First-principles data

- Zr6AgZn5 [Immm]: r2SCAN permittivity at 633 nm (ε1) 4.1, permittivity at 633 nm (ε2) 25
- La3AlC [Pm-3m]: r2SCAN permittivity at 633 nm (ε1) -4.0, permittivity at 633 nm (ε2) 19
- Sc4ZrRu5 [P4/mmm]: r2SCAN permittivity at 633 nm (ε1) 4.8, permittivity at 633 nm (ε2) 13
- Sr2Ca2Zn [I4/mmm]: r2SCAN permittivity at 633 nm (ε1) -8.7, permittivity at 633 nm (ε2) 4.6
- Zr3Rh2AuAl3 [P-62m]: r2SCAN permittivity at 633 nm (ε1) 1.9, permittivity at 633 nm (ε2) 25
- V2FePt [P4/mmm]: r2SCAN permittivity at 633 nm (ε1) 0.20, permittivity at 633 nm (ε2) 35
- Y4RhPd3 [Pmm2]: r2SCAN permittivity at 633 nm (ε1) -1.3, permittivity at 633 nm (ε2) 17
- Y4Ni3Ge8 [Pmm2]: r2SCAN permittivity at 633 nm (ε1) 3.4, permittivity at 633 nm (ε2) 19
- MgTiIr2 [P4/mmm]: r2SCAN permittivity at 633 nm (ε1) 9.1, permittivity at 633 nm (ε2) 30
- Ca4Pd3Au [P4/mmm]: r2SCAN permittivity at 633 nm (ε1) -12, permittivity at 633 nm (ε2) 8.5
- SrCaPd2Zn2 [P-3m1]: r2SCAN permittivity at 633 nm (ε1) -9.3, permittivity at 633 nm (ε2) 12
- CaV2Ru3 [P4/mmm]: r2SCAN permittivity at 633 nm (ε1) 11, permittivity at 633 nm (ε2) 41